{"compound": "trigonal V₂SSe₂Te", "space_group": "P3m1, No. 156", "method": "LDA", "remark": "doubtful", "volume of the unit cell [Å³]": 113.7, "number of atoms in the cell": 6}
{"compound": "orthorhombic RhIr₃", "space_group": "Cmmm, No. 65", "method": "r²SCAN", "unit cell volume (Z = 2) [Å³]": 112.6}
{"compound": "rhombohedral MgSc₂S₄", "space_group": "R3̄m, No. 166", "method": "rev-vdW-DF2", "volume of the unit cell (hexagonal axes) [Å³]": 492.7, "number of atoms in the cell": 21, "volume per atom [Å³]": 23.46}
{"compound": "orthorhombic BaTeO₄", "space_group": "Pbcn, No. 60", "method": "r²SCAN", "cell volume [Å³]": 412.6, "number of atoms in the cell": 24}
{"compound": "cubic PtInSn", "space_group": "F4̄3m, No. 216", "method": "r²SCAN", "cell volume V (12 atoms) [Å³]": 265.7, "volume per atom [Å³]": 22.14}
{"compound": "triclinic Bi₂SO₅", "space_group": "P1̄, No. 2", "method": "r²SCAN+rVV10", "volume of the unit cell [Å³]": 923.5, "number of formula units Z": 8}
{"compound": "GeSe", "space_group": "P3m1", "method": "rev-vdW-DF2", "volume of the unit cell [Å³]": 51.79, "number of atoms in the cell": 2}
{"compound": "tetragonal Ag₂BeGeO₄", "space_group": "I4̄, No. 82", "method": "r²SCAN", "volume of the unit cell (Z = 2) [Å³]": 188.3}
{"compound": "cubic Zr₂Nb₆C₇", "space_group": "P4₃32, No. 212", "method": "r²SCAN", "cell volume V [Å³]": 751.8, "number of formula units Z": 4, "volume per atom [Å³]": 12.53}
{"compound": "B4O5F2", "space_group": "Pnma", "method": "r²SCAN", "volume of the unit cell [Å³]": 378.4, "number of formula units Z": 4}
{"compound": "monoclinic TaVMoO₈", "space_group": "Cm, No. 8", "method": "r²SCAN", "volume of the unit cell (22 atoms) [Å³]": 293.8, "volume per atom [Å³]": 13.36}
{"compound": "tetragonal IrCo₂Pt₂", "space_group": "P4/n, No. 85", "method": "r²SCAN", "cell volume [Å³]": 270.9, "number of atoms in the cell": 20}
{"compound": "monoclinic Sn₂GeZnSe₄", "space_group": "Pm, No. 6", "method": "rVV10", "cell volume (8 atoms) [Å³]": 219.4, "volume per atom [Å³]": 27.43}
{"compound": "tetragonal NaAgS", "space_group": "P4/nmm, No. 129", "method": "r²SCAN", "unit cell volume (Z = 2) [Å³]": 117.5}
{"compound": "monoclinic NaMnMoO₅", "space_group": "Cm, No. 8", "method": "r²SCAN+U", "cell volume (Z = 8) [Å³]": 881.3}
{"compound": "tetragonal Fe₂PtPd", "space_group": "I4/mmm, No. 139", "method": "SevenNet-0 (machine-learned potential)", "volume of the conventional unit cell (Z = 2) [Å³]": 110.8}
{"compound": "rhombohedral In₄Ga₄(TeO₆)₃(AsO₄)₂", "space_group": "R3̄, No. 148", "method": "r²SCAN+rVV10", "conventional cell volume (hexagonal axes) [Å³]": 1314, "number of formula units Z": 3}
{"compound": "TaV2C2", "space_group": "Cmc21", "method": "SevenNet-l3i5 (machine-learned potential)", "unit-cell volume [Å³]": 214.2, "number of atoms in the cell": 20}
{"compound": "Cu2F3", "space_group": "Imm2", "method": "r²SCAN+U", "cell volume V (Z = 2) [Å³]": 122.5}
{"compound": "tetragonal Ti₄MnIr₅", "space_group": "P4/mmm, No. 123", "method": "r²SCAN", "unit cell volume [Å³]": 148.1, "number of formula units Z": 1, "volume per atom [Å³]": 14.81}
{"compound": "tetragonal Tl₄S₅Te", "space_group": "I4/m, No. 87", "method": "PBEsol", "volume of the conventional unit cell (20 atoms) [Å³]": 481.5}
{"compound": "monoclinic AlIn₃NP₃", "space_group": "Cm, No. 8", "method": "PBEsol", "volume of the conventional unit cell (16 atoms) [Å³]": 337.2}
{"compound": "Pb3Hg2SSe4", "space_group": "R3m", "method": "PET-OMAD-S (machine-learned potential)", "conventional cell volume (hexagonal axes, 30 atoms) [Å³]": 997.7, "volume per atom [Å³]": 33.26}
{"compound": "Cd2Cu", "space_group": "P4/mmm", "method": "r²SCAN", "volume of the unit cell (Z = 2) [Å³]": 104.9}